Computed values

r2SCAN+rVV10 gives the Ag<sub>2</sub>HgGeTe<sub>2</sub>Se<sub>2</sub> (001) surface (space group C2) (terminated by half a plane of Hg, with Te beneath) a γ<sub>avg</sub> of 0.36 J/m^2 and a half the trace of the mean surface stress tensor (tensile positive) of 0.2 N/m. r²SCAN gives the cubic Laves phase ZrW<sub>2</sub> (100) surface (Zr-terminated, with 2 W beneath and, on the other side, terminated by 2 W, with Zr beneath) a γ<sub>avg</sub> of 3.34 J/m^2 and a half the trace of the mean surface stress tensor (tensile positive) of 2.7 N/m. r²SCAN gives the (101) surface of UPtGe (space group Imm2) (ending in 2 Ge over 2 Pt and, on the other side, ending in U over U and 2 Pt) a γ<sub>avg</sub> of 1.68 J/m^2 and a half the trace of the mean surface stress tensor (tensile positive) of 1.1 N/m. r²SCAN gives the (10-11) surface of Ce-Cu-Zn compound CeCu2Zn3 (space group P6/mmm) (top layer Zn, then Cu and, on the other side, top layer Cu, then CeZn2) a γ<sub>avg</sub> of 1.40 J/m^2 and a half the trace of the mean surface stress tensor (tensile positive) of 0.5 N/m. r²SCAN gives the (11-21) surface of Nd2Zn6Ge3 (space group P-62m) (ending in half a plane of Zn over Ge and, on the other side, ending in half a plane of Zn over 4 Zn) a γ<sub>avg</sub> of 1.09 J/m^2 and a half the trace of the mean surface stress tensor (tensile positive) of 1.2 N/m. r²SCAN gives the La<sub>4</sub>Pd<sub>3</sub>Ga (011) surface (space group Pmm2) (La-terminated, with Pd, Pd, La and La beneath and, on the other side, La-terminated, with Pd and Ga beneath) a γ<sub>avg</sub> of 1.13 J/m^2 and a half the trace of the mean surface stress tensor (tensile positive) of 0.3 N/m. r²SCAN gives the (100) surface of RuIn3 (space group P42/mnm) (ending in 2 In over RuIn2 and, on the other side, ending in RuIn2 over RuIn2) a γ<sub>avg</sub> of 1.31 J/m^2 and a half the trace of the mean surface stress tensor (tensile positive) of 1.0 N/m. r²SCAN gives the Ca<sub>4</sub>InGe<sub>4</sub> (001) surface (space group C2/c) (In-terminated, with Ca beneath and, on the other side, Ca-terminated, with Ca and Ge beneath) a γ<sub>avg</sub> of 0.88 J/m^2 and a half the trace of the mean surface stress tensor (tensile positive) of 0.5 N/m. r²SCAN predicts that the TiMn<sub>2</sub> Laves phase (0001) surface (Mn-terminated, with Ti beneath and, on the other side, Ti-terminated, with 3 Mn beneath) has a γ<sub>avg</sub> of 2.58 J/m^2 and a half the trace of the mean surface stress tensor (tensile positive) of -1.0 N/m. r²SCAN predicts that the Mo<sub>2</sub>AlC (01-12) surface (space group R3m) (Al-terminated, with Mo beneath and, on the other side, Mo-terminated, with C, Mo and Al beneath) has a γ<sub>avg</sub> of 1.97 J/m^2 and a half the trace of the mean surface stress tensor (tensile positive) of 1.8 N/m. r²SCAN predicts that the LiAuSb (311) surface (space group F-43m) (Au-terminated, with Li beneath and, on the other side, Sb-terminated, with Li beneath) has a γ<sub>avg</sub> of 0.27 J/m^2 and a half the trace of the mean surface stress tensor (tensile positive) of 0.0 N/m. r2SCAN+rVV10 predicts that the In<sub>2</sub>AlAs<sub>3</sub> (001) surface (space group I-4m2) (terminated by half a plane of In, with As and In beneath and, on the other side, terminated by half a plane of In, with As and Al beneath) has a γ<sub>avg</sub> of 0.94 J/m^2 and a half the trace of the mean surface stress tensor (tensile positive) of 0.5 N/m.